When orthorhombic Y5RuSn2 (space group #62) is calculated with DFT-r2SCAN, the hull distance is 0.0 meV atom⁻¹, the atomization energy per atom is 4.87 eV atom⁻¹, the DOS at E_F is 0.71 per eV per atom, the γ_bare is 13.36 mJ/(mol K²), the crystal density is 6.00 g/cc and the E_form (SOC) is -0.693 eV atom⁻¹.
When Sr2CrN3 (space group Cmcm) is calculated with DFT-r2SCAN, the hull distance is 104 meV atom⁻¹, the atomization energy per atom is 4.56 eV atom⁻¹, the DOS at E_F is 0.33 per eV per atom, the γ_bare is 4.68 mJ/(mol K²) and the crystal density is 4.58 g/cc.
We ran PET-MAD, anharmonic (SCPH), at 300 K, on a structure that the potential relaxed and DFT didn't on NaLa12Sn2VO24 (space group R3) (temperature: 300) and found that its equilibrium volume at 300 K (SCPH, MLIP) is 17.14 Å3/atom and its vibrational entropy at 300 K from SCPH with a machine-learning potential is 1024 J/(mol K).
When Hf3Ni5 (space group Cmcm) is calculated with DFT-r2SCAN, the hull distance is 40 meV atom⁻¹, the atomization energy per atom is 5.75 eV atom⁻¹, the DOS at E_F is 0.63 per eV per atom, the γ_bare is 11.84 mJ/(mol K²), the crystal density is 11.98 g/cc and the E_form (SOC) is -0.467 eV atom⁻¹.
When RhAl6Ge2 (space group P-62m) is calculated with PBEsol+DMFT, the electronic specific heat coefficient is 4.086 mJ/(mol K²).
We ran DFT-r2SCAN on hexagonal GdAgSi (space group #189) and found that its hull distance is 0.0 meV atom⁻¹, its atomization energy per atom is 4.44 eV atom⁻¹, its DOS at E_F is 0.10 per eV per atom, its γ_bare is 0.72 mJ/(mol K²) and its crystal density is 7.95 g/cc.
When Hf3TiN3 (space group R3m) is calculated with PBEsol+DMFT, the electronic specific heat coefficient is 13.909 mJ/(mol K²).
We ran DFT-r2SCAN on tetragonal Fe3Rh2Pd (space group #123) and found that its hull distance is 54 meV atom⁻¹, its atomization energy per atom is 4.99 eV atom⁻¹, its DOS at E_F is 0.65 per eV per atom, its γ_bare is 9.24 mJ/(mol K²) and its crystal density is 9.75 g/cc.
When trigonal MnFe4Zn (space group #164) is calculated with DFT-r2SCAN, the hull distance is 88 meV atom⁻¹, the atomization energy per atom is 3.84 eV atom⁻¹, the DOS at E_F is 0.61 per eV per atom, the γ_bare is 8.64 mJ/(mol K²) and the crystal density is 7.71 g/cc.
We ran r2SCAN+rVV10 on amorphous Al0.47Si0.33Hf0.2O1.765 (remark: a learned potential made the glass) and found that its vibrational entropy (300 K) is 1.80 k_B per atom and its zero-point energy (ZPE) is 90.7 meV atom⁻¹.
We ran DFT-r2SCAN on tetragonal Ca2PtCu3Ge4 (space group #115) and found that its hull distance is 46 meV atom⁻¹, its atomization energy per atom is 4.18 eV atom⁻¹, its DOS at E_F is 0.41 per eV per atom, its γ_bare is 9.6 mJ/(mol K²), its crystal density is 7.11 g/cc and its E_form (SOC) is -0.472 eV atom⁻¹.
We ran DFT-r2SCAN on monoclinic Zr2CoSi (space group #11) and found that its hull distance is 86 meV atom⁻¹, its atomization energy per atom is 5.80 eV atom⁻¹, its DOS at E_F is 0.87 per eV per atom, its γ_bare is 8.20 mJ/(mol K²) and its crystal density is 6.43 g/cc.
When Y6AuSe5 (space group C2/m) is calculated with DFT-r2SCAN, the hull distance is 0.0 meV atom⁻¹, the atomization energy per atom is 5.27 eV atom⁻¹, the DOS at E_F is 0.31 per eV per atom, the γ_bare is 8.8 mJ/(mol K²), the crystal density is 6.35 g/cc and the E_form (SOC) is -1.886 eV atom⁻¹.
When tetragonal Mg2VO4 (space group #141) is calculated with r2SCAN+U, the S_vib at 50 K is 2.1 J/(mol K), the S_vib at 100 K is 15.4 J/(mol K), the S_vib at 200 K is 59.5 J/(mol K), the S_vib at 298 K is 104.3 J/(mol K), the S_vib at 600 K is 206.5 J/(mol K) and the S_vib at 1000 K is 291.2 J/(mol K).
We ran PBEsol+DMFT on tetragonal LaTiPt2Zn (space group #119) and found that its electronic specific heat coefficient is 16.780 mJ/(mol K²).
When Ti4Mo3Cu (space group Pmmm) is calculated with DFT-r2SCAN, the hull distance is 58 meV atom⁻¹, the atomization energy per atom is 5.01 eV atom⁻¹, the DOS at E_F is 0.99 per eV per atom, the γ_bare is 18.64 mJ/(mol K²) and the crystal density is 7.34 g/cc.